DFT (r2SCAN) run on Y3Ag8 [C2/m] finished: interband part of Im ε(ω) at a photon energy of 3 eV = 7.6, interband part of Im ε(ω) at a photon energy of 5 eV = 6.4
CHGNet 0.3.0+D3(BJ) (machine-learned potential) run on C8H5ClN4 [P-1], +1% biaxial strain in the (001) plane, other dimensions held finished: elastic strain energy = 0.851 meV per atom, average in-plane stress (tensile positive) = 0.259 GPa
DFT (r2SCAN) run on B3Fe4 [C2/c] finished: incompressibility = 210 GPa
BEEF-vdW run on strontium zinc oxide (SrZnO2) [P3121] finished: m_h* (harmonic average over directions) = 2.948 m_e, Voigt–Reuss–Hill shear modulus = 27.55 GPa, VRH-averaged elastic modulus E = 74.84 GPa, elastic stiffness coefficient c11 = 133.5 GPa, elastic stiffness coefficient c12 = 83.94 GPa
DFT (r2SCAN) run on Al2Cu4ZnZr [R-3m] finished: average volume per atom = 14.1 A^3/atom
diffusion Monte Carlo on cohesion (with LDA's fixed nodes) run on Mg4Se3Te [R3m] finished: cohesive energy E_coh from diffusion quantum Monte Carlo = 3.46 eV atom⁻¹
r2SCAN shifted to the HSE06 gap run on AgAlAs2Na2 [Ibam] finished: computed E_onset − E_g = 0.25 eV, photon energy hν at the 10 per micron onset of direct absorption = 2.30 eV, direct-transition absorption coefficient α(589 nm) = 4.9 per μm, ideal solar cell efficiency η (thickness L = 0.5 μm, direct absorption) = 26.2 %
r2SCAN+D3(BJ) run on GeS8Si3 [P1] finished: formation energy = -0.74 eV atom⁻¹
DFT (r2SCAN) run on Ag2Au3 [I4/mmm] finished: density of states at the Fermi energy including spin-orbit interaction = 0.26 per eV per atom
r2SCAN with spin–orbit coupling run on Hf3O8Ti [P-1], hole-type charge carriers finished: maximum power factor divided by relaxation time at room temperature = 14 ×10¹⁰ W/(m K² s), maximum power factor divided by relaxation time at 600 K = 25 ×10¹⁰ W/(m K² s), maximum power factor divided by relaxation time at 900 K = 33 ×10¹⁰ W/(m K² s)
hybrid DFT (HSE06) run on Na3VSi4O11·H2O [P-1] finished: computed band gap E_g = 3.40 eV
revTPSS run on N2ScZr [I41/amd] finished: mass per unit volume = 5.84 g/cm3, density of states at the Fermi level = 0.24 per eV per atom